Simulation summary

rev-vdW-DF2 run on vanadium ditelluride, 2D sheet, double layer, interlayer rotation 180°, Te–Te eclipsed across the interface finished: maximum site-projected spin moment = 0.971 μ_B
r2SCAN run on B2FeO6Pb2 (P21/c) finished: maximum site-projected spin moment = 3.660 μ_B
r2SCAN run on Cu5F8Mn (R-3m) finished: maximum site-projected spin moment = 4.610 μ_B
PBE run on Mg3FePt2 (Fd-3m) finished: maximum site-projected spin moment = 2.910 μ_B
PW91 run on CoMn2NiSb2 (R3m), +1.6% equibiaxial strain in (11-20) finished: maximum site-projected spin moment = 3.775 μ_B
PBE run on Co2EuGe2 (I4/mmm) finished: maximum site-projected spin moment = 6.463 μ_B
vdW-DF run on BiFeO3 (P4mm), -1.6% biaxial strain in the (001) plane finished: maximum site-projected spin moment = 3.693 μ_B [expt.: unstrained BiFeO3 (R3c): ordered moment = 3.75 μB (for Fe)]
PBE+U run on Ag2CoO4V (P2/c) finished: maximum site-projected spin moment = 2.690 μ_B
PBE run on CrMnTi (Amm2) finished: maximum site-projected spin moment = 0.000 μ_B
r2SCAN run on manganese molybdate (P2/c) (remark: not the ground state; doubtful: the moment doesn't fit the electron count, so bands are partly filled on this k-mesh) finished: maximum site-projected spin moment = 2.531 μ_B
HSE06 run on CdMnSeTe (Cm), -0.75% uniaxial strain along [100] finished: maximum site-projected spin moment = 4.285 μ_B
vdW-DF-cx run on AgF4NaNi (I4mm) finished: maximum site-projected spin moment = 1.675 μ_B